Computed values

Q: What does DFT-r2SCAN give for SrCaAl$_{4}$O$_{8}$ (Imm2) (temp. 600 K)?
A: The κ$_{L}$ along a is 2.2 W m-1 K-1, the b-axis lattice thermal conductivity is 2.3 W m-1 K-1 and the lattice thermal conductivity along the c axis is 2.2 W m-1 K-1.

Q: What does DFT-r2SCAN give for Ca2PdPt4Ga3 (P-4m2)?
A: The spectral width of the hyperbolic regime is 0.00 eV and the average interband ε₂ between 800 and 2500 nm is 44.

Q: What does r²SCAN+U give for K$_{4}$CrO$_{4}$ (P$\bar{1}$)?
A: The chromium site moment is 1.52 μB.

Task: estimate the HSE06 with spin–orbit coupling result for n-type conduction in orthorhombic Ca₂AuN (No. 63).
Answer: thermoelectric power at 600 K and a carrier density of 1e+18 cm⁻³ 22 uV/K, thermoelectric power at 600 K and a carrier density of 1e+19 cm⁻³ 19 uV/K and thermoelectric power at 600 K and a carrier density of 1e+21 cm⁻³ -44 uV/K